- Th(AsO₄)F (C2/m): r²SCAN volume of the conventional unit cell (28 atoms) 451.9 Å³, volume per atom 16.14 Å³
- B1 PbTe: PET-OMat-S (machine-learned potential) conventional cell volume 283.9 Å³, number of atoms in the cell 8
- Ag2ZnGeS2Se2 (Fmm2): MACE-MPA-0+D3(BJ) (machine-learned potential) unit cell volume (Z = 4) 733.0 Å³
- Fe₂OF₃ (C2/m): r2SCAN+U unit cell volume 297.4 Å³, number of formula units Z 4